Sn$_{2}$Ba$_{3}$P$_{4}$ (space group P2$_{1}$/c), H interstitial ($\mathrm{H_{i}}$), in the growth that favours it most by r²SCAN+rVV10 with HSE06 band edges -> formation energy with Fermi level in mid gap 0.69 eV